Calculated properties

compound & space group & theory & maximum sphere-projected spin moment [μ_B] \\
\hline
FeRuIr & Imm2 & DFT-r2SCAN & 2.92 \\
Rb$_2$CaMnBr$_6$ & R$\bar{3}$ & r2SCAN+U+rVV10 & 4.55 \\